Calculated properties

AsO2Cl3 (C2/c) / r2SCAN+D4 / unit cell volume (24 atoms): 576.0 Å³
MgRu2B2 (P4/mbm) / vdW-DF3-opt2 / conventional cell volume (Z = 2): 106.1 Å³
ScPb2BiO6 (Amm2) / DFT-PBEsol / volume of the conventional unit cell (20 atoms): 291.2 Å³
TiMo (C2/m) / PET-OMat-S (machine-learned potential) / volume of the unit cell (12 atoms): 194.1 Å³ / volume per atom: 16.17 Å³